Computed values

Calculations on C7H4FeN2O6 (Pna21) with r²SCAN+rVV10 yield a largest spin moment within a sphere of 3.56 μB, a mean spin splitting in the top 1 eV of filled states of 0.002 eV, a mean spin splitting in the bottom 1 eV of empty states of 0.006 eV and a best other order less best altermagnet of 0.0 meV per magnetic atom. Calculations on InPd₆V (P4/mmm) with r²SCAN yield a largest spin moment within a sphere of 1.59 μB. Calculations on Li2CePuSe4 (P2/m) with r²SCAN yield a largest spin moment within a sphere of 4.83 μB. With r²SCAN, we obtain for GaFeLa₄ (P1̄) a largest spin moment within a sphere of 2.56 μB. With r²SCAN+U, we obtain for Fe₃(SO₄)₄·2H₂O (P2₁/c) a largest spin moment within a sphere of 4.05 μB and a best other order less best altermagnet of -3.8 meV per magnetic atom. Calculations on Cr₄Ta₂Si₅ (Ibam) with r²SCAN yield a largest spin moment within a sphere of 1.65 μB. Calculations on C₁₄H₁₀MnN₆Ni (C2/m) with r²SCAN+rVV10 yield a largest spin moment within a sphere of 4.16 μB. With r²SCAN, we obtain for Cr2Zn2Al7 (C2/m) a largest spin moment within a sphere of 2.17 μB. Calculations on IrLiF₆ (R3̄) with r²SCAN yield a largest spin moment within a sphere of 0.90 μB. With r²SCAN, we obtain for Gd₂CaO₄ (Pnma) a largest spin moment within a sphere of 6.85 μB and a best other order less best altermagnet of -1.7 meV per magnetic atom. With r²SCAN+U, we obtain for WCoSrO₆ (C2) a largest spin moment within a sphere of 0.97 μB. Calculations on Ti₂MnNa₃S₆ (P1̄) with r²SCAN yield a largest spin moment within a sphere of 4.27 μB.